DFT results

According to PET-MAD-S 1.6 (machine-learned potential), orthorhombic MgCdB4 in Fmmm has a cell volume of 981.8 Å³ and a number of formula units Z of 16.